DFT results

FeCo6Ge3 in P21/m / r2SCAN meta-GGA / energy above hull: 123 meV/atom / cohesive energy: 4.47 eV/atom / states at Fermi level: 0.39 per eV per atom / unenhanced Sommerfeld coefficient: 9.1 mJ/(mol K²) / density: 8.89 g/cm³
TiCu4ZnIn2 in P4/mmm / r2SCAN meta-GGA / energy above hull: 72 meV/atom / cohesive energy: 3.38 eV/atom / states at Fermi level: 0.30 per eV per atom / unenhanced Sommerfeld coefficient: 5.60 mJ/(mol K²) / density: 8.35 g/cm³
CaPt2B in P6222 / r2SCAN meta-GGA / energy above hull: 0.0 meV/atom / cohesive energy: 5.78 eV/atom / states at Fermi level: 0.41 per eV per atom / unenhanced Sommerfeld coefficient: 3.84 mJ/(mol K²) / density: 11.26 g/cm³ / formation energy with spin-orbit coupling: -0.840 eV/atom
TiReCo4 in F-43m / PBEsol+DMFT / electronic heat capacity coefficient γ: 40.200 mJ/(mol K²)
NbMn8Fe3 in P3m1, with the lattice vectors of NbMn8Ru3 / PBEsol+DMFT / electronic heat capacity coefficient γ: 62.71 mJ/(mol K²)
amorphous Si0.63B0.25Zn0.12O1.75 / r²SCAN+rVV10 (remark: a learned potential made the glass; the cells have voids) / vibrational entropy at 300 K: 1.82 k_B per atom / zero-point energy: 107 meV/atom
La5Ni2As in I4/mcm / r2SCAN meta-GGA / energy above hull: 75 meV/atom / cohesive energy: 4.52 eV/atom / states at Fermi level: 0.99 per eV per atom / unenhanced Sommerfeld coefficient: 18.72 mJ/(mol K²) / density: 6.94 g/cm³
CoB in Cmcm / r2SCAN meta-GGA / energy above hull: 20 meV/atom / cohesive energy: 5.73 eV/atom / states at Fermi level: 0.30 per eV per atom / unenhanced Sommerfeld coefficient: 1.40 mJ/(mol K²) / density: 7.58 g/cm³ [expt.: CoB (Pnma): Sommerfeld coefficient = 0.66 mJ/(mol K²), density = 7.25 g/cm³ (291 K)]
rhombohedral ScF3 in R-3c / r2SCAN meta-GGA / isochoric heat capacity (50 K): 18.4 J/(mol K) / isochoric heat capacity (100 K): 43.2 J/(mol K) / isochoric heat capacity (200 K): 70.8 J/(mol K) / isochoric heat capacity (298 K): 83.6 J/(mol K) / isochoric heat capacity (600 K): 95.2 J/(mol K) / isochoric heat capacity (1000 K): 98.0 J/(mol K) [expt.: ScF3 (ReO3 type, Pm-3m): heat capacity = 83.3 J/(mol K) (298 K)]
Y2Ir3Ga9 in Cmcm / r2SCAN meta-GGA / energy above hull: 0.0 meV/atom / cohesive energy: 4.68 eV/atom / states at Fermi level: 0.25 per eV per atom / unenhanced Sommerfeld coefficient: 8.4 mJ/(mol K²) / density: 9.93 g/cm³ / formation energy with spin-orbit coupling: -0.732 eV/atom
amorphous InZnOx (In:Zn = 93:7) / r²SCAN+rVV10 (remark: a learned potential made the glass) / vibrational entropy at 300 K: 2.73 k_B per atom / zero-point energy: 59.3 meV/atom
Y4CuAt5 in C2/m / r²SCAN+rVV10 / energy above hull: 0.0 meV/atom / states at Fermi level: 0.32 per eV per atom / unenhanced Sommerfeld coefficient: 7.6 mJ/(mol K²) / density: 6.95 g/cm³ / formation energy with spin-orbit coupling: -0.865 eV/atom